Simulation summary

[SevenNet-l3i5 (machine-learned potential)] Cd6Au (space group R-3, no. 148): cell volume (hexagonal axes, 21 atoms) = 455.5 Å³
[PBE0] La3YO6 (space group R-3, no. 148): cell volume (hexagonal axes) = 1043 Å³, number of atoms in the cell = 60
[DFT (PBEsol)] PuFe2 (space group P63/mmc) (remark: doubtful: the cells may be in different spin or electronic states, so their differences needn't come from the stated change): cell volume (12 atoms) = 152.7 Å³
[MACE-MPA-0 (machine-learned potential)] Ga2AlSbAs2 (space group C2): cell volume (24 atoms) = 610.7 Å³
[r2SCAN meta-GGA] PbGe3O8 (space group Cmmm): cell volume (Z = 2) = 249.4 Å³
[r2SCAN meta-GGA] Ba8Au2In (space group C2/m, no. 12): cell volume (Z = 2) = 992.2 Å³
[DFT (PBEsol)] YLaInSn (space group F-43m, no. 216): cell volume = 441.7 Å³, number of formula units Z = 4, volume per atom = 27.60 Å³
[optB86b-vdW] manganese(II) aluminate spinel: cell volume = 556.6 Å³, number of atoms in the cell = 56
[MACE-MPA-0 (machine-learned potential)] L10 AuAg (space group P4/mmm, no. 123): cell volume (2 atoms) = 35.94 Å³, volume per atom = 17.97 Å³
[DFT (PBEsol)] CrHfTaC3 (space group Imm2): cell volume (Z = 2) = 128.1 Å³
[r2SCAN meta-GGA] MgSc2Sn2 (space group P4/mbm): cell volume (Z = 2) = 233.3 Å³
[PET-OMAD-S (machine-learned potential)] Sb3Se4 (space group P63/m, no. 176): cell volume = 371.2 Å³, number of atoms in the cell = 14
[HSE06 hybrid DFT] Nb2Cr3Mo (space group R-3m, no. 166): cell volume (hexagonal axes) = 259.1 Å³, number of atoms in the cell = 18, volume per atom = 14.40 Å³
[r²SCAN+rVV10] Cd14GeTe16 (space group P1): cell volume = 1066 Å³, number of formula units Z = 1
[PET-OMat-S (machine-learned potential)] NiInSi (space group I4mm): cell volume (6 atoms) = 98.12 Å³
[r2SCAN meta-GGA] HfGeSi (space group Cmcm, no. 63): cell volume (12 atoms) = 204.8 Å³, volume per atom = 17.07 Å³